Simulation summary

formula, symmetry, theory, energy relative to the C2/c structure [meV/atom]
SrO2, Cmcm, PBEsol, 47.54